Calculated properties

CdPa2PuO8 (I-4m2) by r2SCAN meta-GGA -> shortest Pa–O distance 2.29 angstrom, shortest Pu–O distance 2.33 angstrom, shortest Cd–O distance 2.40 angstrom
FeV2O6 (P-1) by r2SCAN+U -> shortest V–O distance 1.61 angstrom, shortest Fe–O distance 2.01 angstrom